Simulation summary

formula & space group & method & result \\
\hline
Sn4Se2STe & Cmmm & LDA & volume of the conventional unit cell 414.0 Å³; number of formula units Z 2 \\
SrGeSSe & P4/mmm & PET-MAD-S 1.6 (machine-learned potential) & unit cell volume (Z = 1) 103.2 Å³; volume per atom 25.80 Å³ \\
YZr$_{2}$CN$_{2}$ & P4/nmm, No. 129 & r²SCAN & unit cell volume (12 atoms) 158.8 Å³ \\
wurtzite GaN & P63mc & PBEsol & cell volume V 45.44 Å³; number of atoms in the cell 4; volume per atom 11.36 Å³ \\
NiFeN & P4/mmm, No. 123 & PBE & conventional cell volume (Z = 1) 28.89 Å³ \\
β-MoGe$_{2}$ & - & PET-MAD-S 1.6 (machine-learned potential) & unit-cell volume 90.12 Å³; number of formula units Z 2 \\
InGa3N4 & P1 & MACE-MPA-0 (machine-learned potential) & volume of the unit cell 101.1 Å³; number of atoms in the cell 8 \\
Pb$_{2}$HfZrO$_{6}$ & P4/mmm, No. 123 & PBEsol & unit cell volume 140.8 Å³; number of formula units Z 1 \\
Co$_{3}$Sn$_{2}$Se$_{2}$ & R$\bar{3}$m, No. 166 & SevenNet-0 (machine-learned potential) & conventional cell volume (hexagonal axes) 355.1 Å³; number of formula units Z 3 \\
Ga$_{2}$AlP$_{2}$Sb & P3m1, No. 156 & RPBE & cell volume (Z = 1) 146.9 Å³; volume per atom 24.48 Å³ \\
TiNb4Te2S6 & Cmce & r²SCAN & unit cell volume (52 atoms) 1021 Å³ \\
SrAl2Si2O8 & P21/c & r²SCAN & volume of the conventional unit cell (52 atoms) 697.8 Å³ \\
LiHfRhSn & F$\bar{4}$3m, No. 216 & r²SCAN & unit cell volume (16 atoms) 263.0 Å³ \\
TiPdNiSn & F$\bar{4}$3m, No. 216 & r²SCAN & volume of the unit cell 245.4 Å³; number of formula units Z 4 \\
HgMg$_{3}$S$_{3}$Se & R3m, No. 160 & PBEsol & unit cell volume (hexagonal axes) 578.3 Å³; number of atoms in the cell 24; volume per atom 24.10 Å³ \\
HgGaSeTe & P4/mmm, No. 123 & PBE & cell volume V 101.6 Å³; number of formula units Z 1 \\